Simulation summary

| formula | space group | case | expt. | functional | remark | result |
|---|---|---|---|---|---|---|
| Al2Pd5Ge | Pbam, no. 55 | - | - | r2SCAN meta-GGA | - | real part ε1 of the complex permittivity for 633 nm light -3.8; Im(ε) at 633 nm 15 |
| ScBr3 | R-3 | - | - | HSE06 hybrid DFT | - | calculated monolayer band gap 4.35 eV |
| ordered Mg0.25Cd0.75Se | P-43m, no. 215 | - | - | derived from AMSET without the carriers' screening of phonons (r²SCAN's bands fitted to HSE06's, with spin-orbit coupling), and from the phonons' Boltzmann equation (r²SCAN+rVV10) | - | figure of merit zT at 900 K and optimal hole doping, with κl scaled from its 300 K value 0.56 |
| InGeF7 | P21 | - | - | r2SCAN meta-GGA | - | K0 53 GPa |
| WC-type ZrS | - | - | - | r2SCAN meta-GGA | - | average Bader volume of Zr 15.5 Å³; average Bader volume of S 20.4 Å³ |
| SnMg2GeN4 | I-4, no. 82 | - | - | B3LYP | - | K0 141 GPa |
| CrBaCsCl6 | P312, no. 149 | - | - | r²SCAN+U+rVV10 | - | average Bader volume of Cs 39.4 Å³; average Bader volume of Ba 28.1 Å³; average Bader volume of Cr 9.2 Å³; average Bader volume of Cl 34.4 Å³ |
| (001)-oriented FeNdO3 perovskite surface | - | terminated by 2 O over O, from the bulk band edges | - | HSE06 hybrid DFT | 4f levels left out | VBM depth below vacuum 6.5 eV |
| InHg7S6Cl5 | P-1, no. 2 | - | InHg7S6Cl5 (triclinic): density 6.597 g/cm³ (calculated from X-ray cell) | r²SCAN+rVV10 | - | formation energy relative to the convex hull 0.0 meV/atom; cohesive energy 2.35 eV atom⁻¹; crystal density 6.57 g cm⁻³; ΔEf with SOC -0.622 eV atom⁻¹ |
| Si3C2S2 | P-4m2 | - | - | HSE06 hybrid DFT | - | calculated lowest direct bandgap 1.70 eV |
| Ga2MgSiAs4 | I-42m, no. 121 | - | - | HSE06+SOC | - | number density of carriers of each sign without doping at 900 K 2.3e+15 cm^-3 |
| BeZnSi2P4 | I-4 | Ga on Be's site | - | a hydrogen-like model (on r²SCAN's band mass) | a hydrogen-like estimate | EC − ED (HSE06) 0.05 eV; HSE06 trap depth of the deepest defect level, relative to the nearest band edge 0.05 eV |
| Sr5Au5Zn2 | C2/m | - | - | r2SCAN meta-GGA | - | unscreened Drude ħω_p 3.47 eV; minimum principal-axis bare plasma energy ħω_p,min 3.36 eV; energy of the lowest plasmon mode 8.21 eV; negative of the ratio of the real to the imaginary part of the permittivity at 633 nm 0.71; percentage of solar radiation absorbed by an opaque slab 36 %; luminous transmittance of a 10 nm thick film 42 % |
| luzonite (Cu3AsS4) | - | substitutional Si impurity at the As site, in the growth that favours it most | - | r²SCAN with HSE06 band edges | further charges may be stable | defect formation energy of the -1 charge state for EF at the valence band edge 0.31 eV |
| CuIrSr2C | P4/mmm, no. 123 | - | - | r2SCAN meta-GGA | - | ratio of absorption cross-section to particle volume for a small sphere suspended in water at wavelengths of 400 to 700 nm 25 μm²/μm³; ratio of absorption cross-section to particle volume for a small sphere suspended in water at wavelengths of 700 to 1350 nm 6.6 μm²/μm³ |
| Ca2Ni5C3 | P4/mbm | - | - | r2SCAN meta-GGA | - | maximum ρλ over the transport axes 17.5 ×10⁻¹⁶ Ω m² |
| SrGa6 | P4/nbm | - | - | HSE06 hybrid DFT | - | N(E) within ~0.4 eV of EF 0.201 states/eV per atom |
| Sc3BSe6 | Cmc21 | - | - | r²SCAN shifted to the HSE06 gap | - | calculated E_onset − Eg 0.21 eV; direct absorption edge (α = 10 μm⁻¹) 2.66 eV; direct optical absorption coefficient α at λ = 589 nm 0.90 per μm; theoretical maximum power conversion efficiency of a 0.5 μm thick solar cell from direct absorption 19.0 % |
| ScBiTe3 | R3m, no. 160 | Bi on the Te site, site 3a at 0 0 0.39, in the growth that favours it most | - | r²SCAN+rVV10 with HSE06 band edges | - | defect formation energy of the 0 charge state for EF at the valence band edge 0.25 eV; defect formation energy of the -1 charge state for EF at the valence band edge 0.26 eV |
| Sn3Ba2S8 | C2/m, no. 12 | - | - | HSE06 hybrid DFT | - | net magnetization 0.0 μB/atom |
| 6R-TaSe2 | - | +0.5% biaxial strain in the (0001) plane | - | HSE06+D3(BJ) | - | N(E) within ~0.2 eV of EF 0.486 states/eV per atom |
| Nb2Ge | Pnma, no. 62 | - | - | r2SCAN meta-GGA | - | number of 4d electrons per niobium atom in filled states 4.3; occupied Nb 4d band centre relative to EF -2.42 eV; number of 4s electrons per germanium atom in filled states 1.2; occupied Ge 4s band centre relative to EF -9.69 eV; number of 4p electrons per germanium atom in filled states 2.9; occupied Ge 4p band centre relative to EF -3.67 eV |
| Cu2BiLaO2S2 | P4mm, no. 99 | substitutional Mn impurity at the Cu site | - | r²SCAN with HSE06 band edges | further charges may be stable | number of unpaired electrons per defect of charge +1 5 |
| ThAgTlCl6 | P-31c, no. 163 | - | - | r²SCAN shifted to the HSE06 gap+SOC | - | refractive index in the long-wavelength limit 1.79; high-frequency dielectric constant 3.21; n at 589 nm 1.83; Δn(λ → ∞) 0.002; refractive-index anisotropy at 589 nm 0.002; V-number 33 |
| SnHf3 | I4/mmm, no. 139 | - | - | r2SCAN meta-GGA | - | mean atomic volume 22 Å3/atom |
| Pb2Zr6O | P4/mnc, no. 128 | - | - | r2SCAN meta-GGA | - | formation energy -0.8 eV atom⁻¹ |
| TiHf2O6 | P4_2/mnm, no. 136 | - | - | r2SCAN meta-GGA | - | band gap pressure coefficient 17.8 meV/GPa; calculated band gap volume deformation potential -4.03 eV; calculated V(∂Eg^dir/∂V) -3.57 eV; hydrostatic bulk modulus 226 GPa |
| GaNi9Mn2 | P4/mmm, no. 123 | - | - | r2SCAN meta-GGA | - | number of 4p electrons per gallium atom in filled states 2.6; occupied Ga 4p band centre relative to EF -4.34 eV |
| In3Nb12Sb | Pmmm, no. 47 | - | - | r2SCAN meta-GGA | - | magnetization 0.067 T; degree of spin polarisation at the Fermi energy 5 % |
| SbPS4 | P-1 | Te on Sb's site, site 2i at 0.14 0.98 0.34 | - | r²SCAN+rVV10 with HSE06 band edges | - | ZPL of the conduction-band-to-defect transition (initial charge state 0) 1.41 eV; Franck–Condon relaxation energy on electron trapping by the 0 charge state 0.71 eV; ⟨ħω⟩ (e⁻ capture, initial q = 0) 29 meV; lower bound to the Huang-Rhys S factor for electron capture at a centre in charge state 0 24.9; classical barrier height Eb for radiationless electron capture at defect charge 0 0.17 eV; luminescence peak if a centre of charge 0 captures an electron radiatively 0.70 eV |
| SrSiO3 | Pm-3m, no. 221 | O self-interstitial | - | DD-RSH-CAM | - | (0/2−) CTL above the VBM 5.34 eV; (0/2−) CTL below the CBM 0.80 eV |
| VOBr | Pmmn, no. 59 | - | - | r²SCAN+U+rVV10 | - | in-plane electron mass 3.0 m₀; me* (DOS) 8.0 m₀; electron effective density of states (Nc) at room temperature 5.6e+20 cm^-3; energy separation to the next conduction band of the same spin 0.01 eV; hole effective mass 3.3 m₀; hole effective mass parallel to the layers 2.3 m₀ |